Cs2S2O5 [P1] / PBEsol / one-third of the trace of the high-frequency dielectric tensor 2.480 / static refractive index n(0) averaged over directions 1.575
Sc2NiOs3 [R-3m, #166] / r²SCAN / density of states at the Fermi energy including spin-orbit interaction 0.50 per eV per atom / E_coh with spin-orbit coupling 6.45 eV atom⁻¹
Ga4AlBN6 [R3, #146], under 8 GPa pressure / PBEsol / lowest optical phonon frequency at Γ (imaginary shown as negative) 160.8 cm-1
PdTe5 [P-3m1, #164] / derived from r2SCAN and from the RPA on formation and cohesion (on r2SCAN's orbitals) / formation energy difference (RPA − DFT) 0.01 eV atom⁻¹
CaCo4Ga8 [I4/mmm, #139] / r²SCAN / highest spin moment in any atom-centred sphere 1.15 μ_B / energy of the lowest competing magnetic order relative to the lowest altermagnetic order -9.7 meV per magnetic atom
Ba2BSe4 [P21/m] / r2SCAN+rVV10 / Ba 5d projected DOS at the Fermi level (states/eV per Ba atom) 0.017 / B 2p projected DOS at the Fermi level (states/eV per B atom) 0.018 / Se 4p projected DOS at the Fermi level (states/eV per Se atom) 0.13
C19H14Cl2O3 [P21] / HSE06 / calculated Eg 4.39 eV
Hg4Zn4SeSTe6 [P1], +1.2% biaxial strain in the (001) plane / r²SCAN (remark: doubtful: the gap is so narrow that the bands may be crossed or inverted) / calculated smallest direct gap 0.137 eV
Li5CaF7 [Cmcm, #63] / r²SCAN / formation energy per atom -3.39 eV atom⁻¹
Sc5HfCu4 [P4/mmm, #123] / PET-OMat-S (machine-learned potential) / average volume per atom 18.4 Å^3/atom
WO3 [Pm-3m, #221], electrons / HSE06 with spin–orbit coupling / thermoelectric power at 900 K and a carrier density of 1e+18 cm⁻³ -647 μV/K / thermoelectric power at 900 K and a carrier density of 1e+19 cm⁻³ -451 μV/K / thermoelectric power at 900 K and a carrier density of 1e+20 cm⁻³ -267 μV/K / thermoelectric power at 900 K and a carrier density of 1e+21 cm⁻³ -106 μV/K
TaV2Pt8 [C2/m, #12] / r²SCAN / formation energy per atom -0.60 eV atom⁻¹
Sr3V2O8 [R-3m, #166], (10-10) plane strained biaxially by -1% / HSE06 / εzz (z normal to the (10-10) plane) 0.982 %
AgAlO2 [Pna21], Mg on Al's site / r2SCAN with HSE06 band edges (remark: further charges may be stable) / zero-phonon transition energy for electron capture by the q = 0 defect 1.09 eV / lattice relaxation energy for electron capture by the 0 charge state 0.96 eV / average phonon energy for electron capture in charge state 0 50 meV / classical energy barrier to non-radiative electron capture by the defect in charge state 0 0.00 eV
NbV2Fe3 [P4/mmm, #123] / r²SCAN / ε2 at 0.5 eV excluding the intraband (Drude) term 102 / ε2 at 0.75 eV excluding the intraband (Drude) term 57 / ε2 at 1 eV excluding the intraband (Drude) term 41 / ε2 at 1.25 eV excluding the intraband (Drude) term 31 / ε2 at 1.5 eV excluding the intraband (Drude) term 28 / ε2 at 2 eV excluding the intraband (Drude) term 19
Rb5GaCl6 [C2/m, #12] / r2SCAN+rVV10 / E_hull 73 meV atom⁻¹ / E_coh per atom 3.26 eV atom⁻¹ / ρ_calc 2.92 g/cm3
PtIn2 [Fm-3m, #225], Cd-for-In substitution, 1/16 substitution / r2SCAN+SOC / DOS within ~0.4 eV of EF 0.398 states/eV per atom
ordered Cd0.5Zn0.5GeSb2 [I-4, #82], same cell size and shape as CdZnSn2Sb4 / r²SCAN / lowest optical phonon frequency at Γ (imaginary shown as negative) 50.81 cm-1
Ag2HgGeSe2S2 [P1, #1] / r²SCAN / hydrogenic donor binding energy 7.6 meV / donor Bohr radius 64.9 Å / static dielectric constant for point-charge screening 14.5
SrLa2AlO [P4/mmm, #123] / r2SCAN+rVV10 / 11 component of the elastic stiffness tensor in Voigt notation 129 GPa / 12 component of the elastic stiffness tensor in Voigt notation 40.1 GPa / 13 component of the elastic stiffness tensor in Voigt notation 31.6 GPa / 33 component of the elastic stiffness tensor in Voigt notation 109 GPa / 44 component of the elastic stiffness tensor in Voigt notation 40.2 GPa / 66 component of the elastic stiffness tensor in Voigt notation 38.7 GPa
Ga2S3 [Imm2, #44] / r²SCAN / lowest optical phonon frequency at Γ (imaginary shown as negative) 87.27 cm-1
TiC(100) [Fm-3m] deposited on BaI2(100) [Pnma] / r2SCAN+rVV10 / d_min (film–substrate) 3.05 Å / interface dipole (ID) 0.09 eV
KFeBr3 [Pnma, #62] / r2SCAN+U+rVV10 / average net Bader charge per K atom 0.85 e / average net Bader charge per Fe atom 1.25 e / average net Bader charge per Br atom -0.70 e
Y3LiAl2 [P4/mmm, #123] / r²SCAN / lowest optical phonon frequency at Γ (imaginary shown as negative) 83.46 cm-1